{"formula": "Pt3PdNi4", "sg": "Pmm2", "xc": "r2SCAN meta-GGA", "remark": "another spin order may be lower", "total spin moment [μB/formula unit]": 4.78}
{"formula": "CaGaSn", "sg": "No. 194", "xc": "r2SCAN meta-GGA", "total spin moment [μB/formula unit]": 0.00}
{"formula": "VZn2", "sg": "No. 191", "xc": "r²SCAN+D4", "total spin moment [μB/formula unit]": 0.00}
{"formula": "VFeNiGe", "sg": "F-43m", "xc": "DFT (PBE)", "remark": "doubtful; another spin order may be lower", "total spin moment [μB/formula unit]": 1.07}
{"formula": "TiMoPt2", "sg": "No. 63", "xc": "r2SCAN meta-GGA", "total spin moment [μB/formula unit]": 0.00}
{"formula": "manganese chromite (MnCr2O4)", "sg": "No. 109", "xc": "DFT-LDA", "total spin moment [μB/formula unit]": 0.00}
{"formula": "CsHgSiTe3", "sg": "No. 2", "xc": "DFT (PBEsol)", "total spin moment [μB/formula unit]": 0.00}
{"formula": "Pd5ZnSe", "sg": "P4/mmm", "xc": "r2SCAN meta-GGA", "total spin moment [μB/formula unit]": 0.00}
{"formula": "TlOF", "sg": "P4/nmm", "xc": "DFT (PBE)", "total spin moment [μB/formula unit]": 0.00}
{"formula": "Lu2Co3Ru", "sg": "No. 194", "xc": "r2SCAN meta-GGA", "total spin moment [μB/formula unit]": 4.39}
{"formula": "MnSb2", "sg": "I212121", "xc": "r²SCAN+rVV10", "total spin moment [μB/formula unit]": 0.00}
{"formula": "MnPtF6", "sg": "No. 148", "xc": "r2SCAN meta-GGA", "total spin moment [μB/formula unit]": 0.00}
{"formula": "KInBr2", "sg": "No. 11", "xc": "r²SCAN+rVV10", "total spin moment [μB/formula unit]": 0.00}
{"formula": "Mg14FeVO16", "sg": "No. 47", "xc": "r²SCAN+U", "total spin moment [μB/formula unit]": 0.00}
{"formula": "LaAgTiO4", "sg": "No. 129", "xc": "r2SCAN meta-GGA", "total spin moment [μB/formula unit]": 0.00}
{"formula": "LiPd7As2", "sg": "No. 139", "xc": "r2SCAN meta-GGA", "total spin moment [μB/formula unit]": 0.00}
{"formula": "CsCdTiCl6", "sg": "No. 5", "xc": "r²SCAN+U+rVV10", "total spin moment [μB/formula unit]": 0.00}
{"formula": "Zr2Se3S", "sg": "No. 166", "xc": "r2SCAN meta-GGA", "total spin moment [μB/formula unit]": 0.00}
{"formula": "ScGa3O3", "sg": "P-4m2", "xc": "r2SCAN meta-GGA", "total spin moment [μB/formula unit]": 0.00}
{"formula": "YAsS3", "sg": "No. 36", "xc": "rev-vdW-DF2", "total spin moment [μB/formula unit]": 0.00}
{"formula": "Bi2InAlSe6", "sg": "R3m", "xc": "optB86b-vdW", "total spin moment [μB/formula unit]": 0.00}
{"formula": "Tl4PbPu3O12", "sg": "No. 229", "xc": "r²SCAN+U", "total spin moment [μB/formula unit]": 0.00}
{"formula": "Ba3YInSb4", "sg": "Pnma", "xc": "r2SCAN meta-GGA", "total spin moment [μB/formula unit]": 0.00}
{"formula": "Nb4VSi3", "sg": "No. 140", "xc": "r2SCAN meta-GGA", "total spin moment [μB/formula unit]": 0.00}